Computed values

SrCu2S2 (Pnma) by r2SCAN -> electron effective mass m* 0.30 m_0
tetragonal RbLiCdSe2 (I-4m2, #119) by r2SCAN+rVV10 -> electron effective mass m* 0.22 m_0